crystal & space group & method & mean density of states in a window of roughly ±0.2 eV centred on EF [states/eV per atom] \\
\hline
MoSeTe & C2/m & optB88-vdW & 0.423 \\